Task: estimate the HSE06 hybrid DFT result for a neutral Ga vacancy in In2GaN3 (P31m) (36-atom cell).
Answer: computed width of the largest electronic gap close to E_F 0.799 eV, computed highest occupied to lowest unoccupied eigenvalue gap 0.799 eV, cell spin magnetic moment 3 μ_B and maximum local spin moment 0.582 μ_B

Q: What does r2SCAN meta-GGA give for SrPt3Al2 (P6/mmm, no. 191)?
A: The heat of formation is -1.11 eV/atom.